Compound & Space group & Theory & Result \\
\hline
ScCrIr$_{4}$Ga$_{2}$ & P4/mmm, no. 123 & r2SCAN & electron occupation of the 4s subshell per gallium atom 1.2; gallium 4s band centre (filled states only, Fermi level at zero) -7.63 eV; electron occupation of the 4p subshell per gallium atom 2.4; gallium 4p band centre (filled states only, Fermi level at zero) -4.29 eV \\
MnPdAl$_{2}$ & P4/mmm, no. 123 & r2SCAN & electron occupation of the 3d subshell per manganese atom 5.8; manganese 3d band centre (filled states only, Fermi level at zero) -2.79 eV; electron occupation of the 4d subshell per palladium atom 9.3; palladium 4d band centre (filled states only, Fermi level at zero) -4.22 eV; electron occupation of the 3p subshell per aluminum atom 2.3; aluminum 3p band centre (filled states only, Fermi level at zero) -4.07 eV \\
CoPd7 & I4/mmm & r2SCAN & electron occupation of the 3d subshell per cobalt atom 7.5; cobalt 3d band centre (filled states only, Fermi level at zero) -2.79 eV; electron occupation of the 4d subshell per palladium atom 9.3; palladium 4d band centre (filled states only, Fermi level at zero) -2.64 eV \\
AuIn$_{8}$Bi$_{2}$ & C2/m, no. 12 & r2SCAN & electron occupation of the 5d subshell per gold atom 9.6; gold 5d band centre (filled states only, Fermi level at zero) -5.29 eV; electron occupation of the 5s subshell per indium atom 1.3; indium 5s band centre (filled states only, Fermi level at zero) -5.01 eV; electron occupation of the 5p subshell per indium atom 1.8; indium 5p band centre (filled states only, Fermi level at zero) -3.48 eV \\
Ni4Zn5 & I4/mmm & r2SCAN & electron occupation of the 3d subshell per nickel atom 9.0; nickel 3d band centre (filled states only, Fermi level at zero) -1.80 eV; electron occupation of the 3d subshell per zinc atom 10; zinc 3d band centre (filled states only, Fermi level at zero) -7.81 eV \\
Ca$_{5}$PtAu$_{2}$ & Pbam, no. 55 & r2SCAN & electron occupation of the 5d subshell per platinum atom 9.6; platinum 5d band centre (filled states only, Fermi level at zero) -3.20 eV; electron occupation of the 5d subshell per gold atom 9.9; gold 5d band centre (filled states only, Fermi level at zero) -4.75 eV \\
TeSe$_{2}$ & C2/m, no. 12 & r²SCAN+rVV10 & electron occupation of the 5s subshell per tellurium atom 2.0; band center ε_5s − E$_{VBM}$ of occupied Te states -10.67 eV; electron occupation of the 5p subshell per tellurium atom 3.7; band center ε_5p − E$_{VBM}$ of occupied Te states -2.81 eV; electron occupation of the 4p subshell per selenium atom 4.2; band center ε_4p − E$_{VBM}$ of occupied Se states -3.33 eV \\
CaIr$_{3}$Si$_{2}$ & P6/mmm, no. 191 & r2SCAN & electron occupation of the 5d subshell per iridium atom 8.2; iridium 5d band centre (filled states only, Fermi level at zero) -3.12 eV; electron occupation of the 3p subshell per silicon atom 2.8; silicon 3p band centre (filled states only, Fermi level at zero) -4.72 eV \\